Computed values

| Compound | Case | Theory | avg. in-plane stress (+ = tension) [GPa] |
|---|---|---|---|
| rock-salt TbTe | +2% equibiaxial strain in (110), other strain components zero | DFT (PBEsol) | 2.262 |